InAl2P2As (#44) by PET-OMAD-S (machine-learned potential) → lowest ω_opt(Γ) (< 0 if imaginary) 75.60 cm⁻¹, orientation-averaged linear thermal expansion coefficient α_L(300 K) 4.014 ×10⁻⁶ K⁻¹, macroscopic Grüneisen parameter at 300 K 0.540, C_p(300 K) 131.34 J/(mol K), entropy (298.15 K) 164.82 J/(mol K)